Li2ReCl6 in R-3 was studied in r²SCAN+rVV10, where its Curie Weiss temperature equals -44 K. Within r2SCAN, pyrochlore Gd₂Sn₂O₇ is found to have a Curie Weiss temperature of -15 K. In experiments on it, the Curie-Weiss temperature is -10 K (pyrochlore, approximate).